Computed values

| compound | space group | theory | directional harmonic mean hole mass ⟨1/m_h*⟩⁻¹ [m_0] |
|---|---|---|---|
| AuAlSe2 | I-42d | TASK | 0.483 |